DFT results

## YAg2ScO4 (space group P-3m1), electrons
HSE06+SOC results
maximum PF/τ at room temperature: 4.0 ×10¹⁰ W/(m K² s)

## La2OSeF2 (space group P63/m, No. 176)
r2SCAN shifted to the HSE06 gap results
n(0): 2.11
ε_inf: 4.44
RI at 589 nm: 2.18
static electronic birefringence: 0.085
birefringence at 589 nm: 0.105
Abbe number (νd): 20